With HSE06 hybrid DFT, we obtain for AISe [Pm] (67% unlike-species pairs, Pm ordering) (remark: doubtful: it includes the strain energy of another functional's geometry) a ΔE relative to the R3m configuration of -81.42 meV per atom.